Simulation summary

Zn3S2Se (P3m1)
functional: DFT (PBEsol)
volume of the conventional unit cell (Z = 1): 121.6 Å³

La₃NiSn₇ (Amm2)
functional: r2SCAN meta-GGA
unit-cell volume: 589.2 Å³
number of atoms in the cell: 22

BaCr₃(P₂O₇)₂ (P2₁/c)
functional: r2SCAN+U
unit cell volume: 567.2 Å³
number of formula units Z: 2

RbClF (I4/mmm)
functional: DFT (PBEsol)
unit cell volume: 291.4 Å³
number of atoms in the cell: 12